Computed values

SrMnSn in P4/nmm
functional: DFT (r2SCAN)
E(VB) − E(VB−1) in the spin channel of the valence-band maximum: 0.00 eV

Tl₃CuMn₂Cl₈ in P3̄m1
functional: r²SCAN+U+rVV10
E(VB) − E(VB−1) in the spin channel of the valence-band maximum: 0.02 eV

BaOs₂O₆ in P3̄1m
functional: DFT (r2SCAN)
E(VB) − E(VB−1) in the spin channel of the valence-band maximum: 0.53 eV

Rb₂NbBr₅Cl in I4mm
functional: r²SCAN+rVV10
E(VB) − E(VB−1) in the spin channel of the valence-band maximum: 1.51 eV

Tl2Cr2GeSe6 in C2/m
functional: r²SCAN+rVV10
E(VB) − E(VB−1) in the spin channel of the valence-band maximum: 0.08 eV

CeZnB₅O₁₀ in P2₁/c
functional: r²SCAN+U
E(VB) − E(VB−1) in the spin channel of the valence-band maximum: 0.00 eV
E_VBM − E_VBM(opposite spin): 2.58 eV

NiPd₃O₆ in Cmmm
functional: r²SCAN+U
E(VB) − E(VB−1) in the spin channel of the valence-band maximum: 0.72 eV

VMoO₅ (vanadyl molybdate) in P4/n
functional: r²SCAN+U+rVV10
E(VB) − E(VB−1) in the spin channel of the valence-band maximum: 1.53 eV